First-principles data

PET-OMat-S (machine-learned potential) gives CaMn2P2 (P-3m1) a lowest ω$_{opt}$(Γ) (< 0 if imaginary) of 153.9 cm⁻¹.